{"compound": "chalcopyrite CuGaSe2", "space_group": "I-42d", "system": "(110) surface, slab: large", "method": "the study of adsorption in HSE06 (starting from r2SCAN+rVV10's structures)", "adsorption energy of CO by HSE06 [eV]": -0.47}
{"compound": "InSb3Se6", "space_group": "P21/m", "system": "(10-2) surface", "method": "the study of adsorption in HSE06 (starting from r2SCAN+rVV10's structures)", "adsorption energy of CO by HSE06 [eV]": -0.03}